DFT results

formula, space group, theory, result
CaUO2(SeO3)2, "P-1, No. 2", r2SCAN, single-crystal elastic constant C11 51.9 GPa; single-crystal elastic constant C12 22.9 GPa; single-crystal elastic constant C13 29.8 GPa; single-crystal elastic constant C22 113 GPa; single-crystal elastic constant C23 21.4 GPa; single-crystal elastic constant C33 65.3 GPa
CaCuPtO4, C2/c, HSE06, magnitude of the largest Cu magnetic moment within atomic spheres 0.72 μ_B; magnitude of the largest O magnetic moment within atomic spheres 0.13 μ_B
lanthanum yttrium oxide, "P21/m, No. 11", r2SCAN, single-crystal elastic constant C11 148 GPa; single-crystal elastic constant C12 56.5 GPa; single-crystal elastic constant C13 41.9 GPa; single-crystal elastic constant C22 156 GPa; single-crystal elastic constant C23 70.4 GPa; single-crystal elastic constant C33 152 GPa
Pm-3m HoRh (100) deposited on Pm-3m LaAlO3 (100), -, r2SCAN+rVV10, shortest nearest-neighbour distance across the interface 2.17 Å; interface dipole (ID) 1.54 eV